Simulation summary

rhombohedral barium nickel oxide BaNiO3 (R-3m, no. 166) was studied in r²SCAN+U (remark: the magnetic order is undecided), where its total magnetic moment equals 0.00 μB per formula unit. tetragonal scandium bismuth antimonide Sc4BiSb2 (I-42d, no. 122) was studied in DFT (r2SCAN), where its magnetic moment equals 2.97 μB per formula unit. tetragonal Mo2Ge3Si (P4mm, no. 99) was studied in DFT (r2SCAN), where its net moment equals 0.00 μB/formula unit. Within optB86b-vdW, rhombohedral MgInS2Br (R-3m, no. 166) is found to have a net magnetic moment of 0.00 μB/formula unit. Within DFT (r2SCAN), orthorhombic titanium zinc nitride Ti3ZnN (Cmcm, no. 63) is found to have a magnetic moment of 0.00 μB/formula unit. Within r²SCAN+rVV10, rhombohedral cesium tin chloride Cs4SnCl6 (R-3c, no. 167) is found to have a magnetic moment of 0.00 μB/formula unit. Within r²SCAN+U, monoclinic bismuth nickel oxide BiNiO3 (Pm, no. 6) is found to have a total magnetic moment per formula unit of 0.00 μ_B. monoclinic Mn-Cu-Zn compound MnCu2Zn6 (C2/m, no. 12) was studied in DFT-PBEsol (remark: not the ground state), where its magnetic moment equals 3.14 μB/formula unit. Sr2LaN2 (P-3m1) was studied in DFT (r2SCAN), where its total spin moment per formula unit equals 0.00 μB. Within DFT (r2SCAN), orthorhombic NaAlSeS (I2_12_12_1, no. 24) is found to have a net moment per formula unit of 0.00 μB. tetragonal Ti2Nb2Mo2CoCu (P-4m2, no. 115) was studied in HISS (remark: another spin order may be lower), where its total spin moment equals 1.2 μB per formula unit. rhombohedral thallium lanthanum selenide TlLaSe2 (R-3m, no. 166) was studied in r²SCANh, where its net magnetic moment equals 0.00 μB per formula unit.